With DFT (r2SCAN), we obtain for SrRhPdAs2 (space group I-4m2) an unscreened Drude plasma frequency ħω_p of 4.01 eV, a minimum unscreened ħω_p over polarizations of 3.82 eV, a first (lowest) plasmon energy of 13.31 eV, a LSPR quality factor −ε′/ε″ (λ = 633 nm) of 0.28, a solar absorptivity of the opaque material of 46 % and a light transmittance τv of a 10 nm layer of 41 %.